Simulation summary

r2SCAN+rVV10 run on triclinic Ag2 As1 P1 S4 (P1), T/K = 300 finished: single-grain lattice thermal conductivity κl (a axis, 100 nm grain) = 0.73 W m-1 K-1, lattice thermal conductivity κL of an individual 100 nm crystallite along the b axis = 0.68 W m-1 K-1, κL ∥ c (within one 100 nm grain) = 1.2 W m-1 K-1
DFT-r2SCAN run on hexagonal Co4 Mn1 Th1 (P6̄m2) finished: average volume per atom = 14.7 Å³ per atom
DFT-r2SCAN run on Ta2NiC2 (I4/mmm) finished: ΔEf = -0.58 eV/atom
DFT-r2SCAN run on Mg2RhGa6 (P-3m1) finished: volume-normalised absorption cross-section of a small spherical particle in water over 400–700 nm = 11 μm²/μm³, volume-normalised absorption cross-section of a small spherical particle in water over 700–1350 nm = 3.1 μm²/μm³
r2SCAN+rVV10 run on Ag3InGa2Se6 (I-4) finished: in-plane electron effective mass m*ab = 0.10 m0, me*[001] = 0.091 m0
r2SCAN+rVV10 shifted to the HSE06 gap run on rhombohedral Au1 I5 Li4 (R3m) finished: index of refraction at 589 nm for light polarized perpendicular to the c-axis = 2.23, refractive index along the c axis at 589 nm = 1.99
DFT-r2SCAN run on monoclinic Fe7 Ga1 Te8 (C2) finished: total magnetic moment per atom = 0.00 μB per atom
DFT-r2SCAN run on orthorhombic Rh3 Sc2 Ti1 (Cmmm) finished: interband part of Im ε(ω) at a photon energy of 0.5 eV = 62, interband part of Im ε(ω) at a photon energy of 0.75 eV = 31, interband part of Im ε(ω) at a photon energy of 1 eV = 28, interband part of Im ε(ω) at a photon energy of 1.25 eV = 24, interband part of Im ε(ω) at a photon energy of 1.5 eV = 20, interband part of Im ε(ω) at a photon energy of 2 eV = 13
DFT-r2SCAN run on monoclinic Ir1 Pd2 Y8 (C2/m) finished: Curie–Weiss temperature = 38 K
DFT-r2SCAN run on hexagonal Pd1 Si2 Y3 Zn3 (P6̄2m) finished: (ρλ)_max (worst transport axis) = 29.6 ×10⁻¹⁶ Ω m²
DFT-r2SCAN run on CuAl₂O₄ spinel finished: ΔEf = -2.49 eV/atom; vs observed: formation enthalpy = -1823 kJ/mol (298 K)
DFT-r2SCAN run on SrPd2SnSi (P4/nmm) finished: temperature coefficient of resistivity at 300 K = 0.35 % per K, specific electrical resistance at 77 K = 6.9 μΩ·cm, electrical resistivity ρ at 300 K of a 8 nm wire oriented along the most favourable of the three axes = 40 μΩ·cm, current-weighted carrier mean free path ℓ (300 K) = 5.8 nm, Drude momentum relaxation time at 300 K = 6.5 fs, electronic thermal conductivity κe at 300 K estimated using the Wiedemann-Franz law = 22 W m-1 K-1
DFT-r2SCAN run on monoclinic Al1 Bi3 O11 Sb2 (Pc) finished: NN Al–O separation = 1.88 Å, NN Sb–O separation = 1.96 Å, NN Bi–O separation = 2.15 Å
r2SCAN+rVV10 run on trigonal Cl2 P1 Rh1 (P3m1), two-dimensional structure, 1-layer slab finished: cleaving energy = 0.29 J/m^2
DD-RSH-CAM run on Rb4SeTe (R-3m), -3.6% biaxial strain in the (11-20) plane, other dimensions held finished: calculated energy band gap = 3.88 eV
DFT-r2SCAN run on orthorhombic Co1 Ni1 Pt1 (Imm2) finished: ΔEf = -0.10 eV/atom